DFT results

Crystal  Space group  Method  Result
BiGaSe<sub>3</sub>  No. 40  r2SCAN+rVV10  depth of the monolayer valence band maximum below the vacuum level 6.03 eV; monolayer EA 4.20 eV; layer thickness between outermost atomic planes 8.13 angstrom; interlayer distance in the bulk crystal 11.13 angstrom; shortest distance between atoms in adjacent layers 3.64 angstrom
PtTi<sub>2</sub>Se<sub>6</sub>  No. 12  r2SCAN+rVV10  depth of the monolayer valence band maximum below the vacuum level 5.29 eV; monolayer EA 5.20 eV; layer thickness between outermost atomic planes 3.09 angstrom; strain ε of the layer when freed from the bulk 0.0 %; interlayer distance in the bulk crystal 6.19 angstrom; shortest distance between atoms in adjacent layers 3.73 angstrom